DFT results

DFT (r2SCAN) gives La2PtAuGe4 in Amm2 a L* of 77, an a* of -1, a CIELAB b* (+ yellow, − blue) of 2 and a metric chroma C*ab of 2.

DFT (r2SCAN) predicts that Fr2KZnF6 in Fm-3m has a L* of 46, an a* of -24, a CIELAB b* (+ yellow, − blue) of 3 and a metric chroma C*ab of 24.

DFT (r2SCAN) predicts that Rh5Zn4Si in P4/mmm has a L* of 76, an a* of 2, a CIELAB b* (+ yellow, − blue) of 2 and a metric chroma C*ab of 3.

DFT (r2SCAN) predicts that GaNiPtY in P6₃mc has a L* of 79, an a* of -1, a CIELAB b* (+ yellow, − blue) of 9 and a metric chroma C*ab of 9.

DFT (r2SCAN) predicts that ScZn₅Zr₄ in P4/mmm has a L* of 79, an a* of -2, a CIELAB b* (+ yellow, − blue) of 4 and a metric chroma C*ab of 4.

DFT (r2SCAN) gives GeSc in Pnma a L* of 73, an a* of -3, a CIELAB b* (+ yellow, − blue) of 1 and a metric chroma C*ab of 3.

DFT (r2SCAN) gives Cu₂LaY₂ in P4/mbm a L* of 83, an a* of 0.00, a CIELAB b* (+ yellow, − blue) of 12 and a metric chroma C*ab of 12.

DFT (r2SCAN) gives RhCuGe2 in Pmc21 a L* of 79, an a* of 0.00, a CIELAB b* (+ yellow, − blue) of 1 and a metric chroma C*ab of 1.

r2SCAN+rVV10 gives AgS₄Ta₂ in P3m1 a L* of 60, an a* of 2, a CIELAB b* (+ yellow, − blue) of -10 and a metric chroma C*ab of 10.

DFT (r2SCAN) predicts that Ru₄Sn₃Zr in I4/mmm has a L* of 75, an a* of -2, a CIELAB b* (+ yellow, − blue) of 0.00 and a metric chroma C*ab of 2.

DFT (r2SCAN) gives IrNiY₂ in Fm3̄m a L* of 70, an a* of 7, a CIELAB b* (+ yellow, − blue) of 5 and a metric chroma C*ab of 8.

r2SCAN+rVV10 gives Se₂Ta in R3̄m a L* of 66, an a* of 11, a CIELAB b* (+ yellow, − blue) of 24 and a metric chroma C*ab of 27.

DFT (r2SCAN) predicts that CaRu2AsP in I4mm has a L* of 74, an a* of -2, a CIELAB b* (+ yellow, − blue) of 3 and a metric chroma C*ab of 3.

r2SCAN+rVV10 predicts that Bi₄InMg₅ in C2/m has a L* of 78, an a* of 0.00, a CIELAB b* (+ yellow, − blue) of 0.00 and a metric chroma C*ab of 0.00.

DFT (r2SCAN) predicts that Pt₂TaV in P4/mmm has a L* of 81, an a* of -1, a CIELAB b* (+ yellow, − blue) of 4 and a metric chroma C*ab of 4.

r2SCAN+rVV10 gives As₈Te₉ in R3̄m a L* of 91, an a* of -1, a CIELAB b* (+ yellow, − blue) of -2 and a metric chroma C*ab of 2.

DFT (r2SCAN) predicts that YZn₂ in Imma has a L* of 77, an a* of 3, a CIELAB b* (+ yellow, − blue) of 10 and a metric chroma C*ab of 10.

r2SCAN+rVV10 predicts that AmIO in P4/nmm has a L* of 45, an a* of 1, a CIELAB b* (+ yellow, − blue) of -4 and a metric chroma C*ab of 4.

DFT (r2SCAN) gives Mn₃Ru₄V in Pmmm a L* of 82, an a* of -1, a CIELAB b* (+ yellow, − blue) of -1 and a metric chroma C*ab of 1.

DFT (r2SCAN) gives Ca₃Rh₃Zn₈ in Immm a L* of 84, an a* of 0.00, a CIELAB b* (+ yellow, − blue) of 3 and a metric chroma C*ab of 3.

r2SCAN+U gives Ag₃Ni₄O₁₂Y in Im3̄ a L* of 62, an a* of 0.00, a CIELAB b* (+ yellow, − blue) of -3 and a metric chroma C*ab of 3.

DFT (r2SCAN) gives La2Au3ZnAl4 in P-4m2 a L* of 76, an a* of -3, a CIELAB b* (+ yellow, − blue) of 0.00 and a metric chroma C*ab of 3.

DFT (r2SCAN) predicts that Ir₃Rh₃V₂ in Amm2 has a L* of 87, an a* of -1, a CIELAB b* (+ yellow, − blue) of -1 and a metric chroma C*ab of 2.

DFT (r2SCAN) predicts that BaCaSi₂Zn₂ in P3̄m1 has a L* of 74, an a* of -4, a CIELAB b* (+ yellow, − blue) of 11 and a metric chroma C*ab of 12.

DFT (r2SCAN) gives RhSi₃Tb₂ in P6₃/mmc a L* of 75, an a* of 2, a CIELAB b* (+ yellow, − blue) of 4 and a metric chroma C*ab of 5.

DFT (r2SCAN) predicts that Ag₂Si₂Y in I4/mmm has a L* of 73, an a* of 3, a CIELAB b* (+ yellow, − blue) of 1 and a metric chroma C*ab of 3.

DFT (r2SCAN) gives AsN₂SZr₄ in P6̄m2 a L* of 78, an a* of 3, a CIELAB b* (+ yellow, − blue) of -1 and a metric chroma C*ab of 3.

DFT (r2SCAN) gives Ag5ZnSn in P4/mmm a L* of 91, an a* of -4, a CIELAB b* (+ yellow, − blue) of 23 and a metric chroma C*ab of 24.

DFT (r2SCAN) predicts that Ca3MgZn3 in C2/m has a L* of 90, an a* of -1, a CIELAB b* (+ yellow, − blue) of 5 and a metric chroma C*ab of 5.

DFT (r2SCAN) predicts that La2MgCo in C2/m has a L* of 79, an a* of 1, a CIELAB b* (+ yellow, − blue) of 0.00 and a metric chroma C*ab of 1.

DFT (r2SCAN) gives Ga₄Pt₅Y₂ in Fmmm a L* of 76, an a* of 1, a CIELAB b* (+ yellow, − blue) of 6 and a metric chroma C*ab of 6.

DFT (r2SCAN) gives Ag3Au8Al2 in P2/m a L* of 91, an a* of -2, a CIELAB b* (+ yellow, − blue) of 8 and a metric chroma C*ab of 8.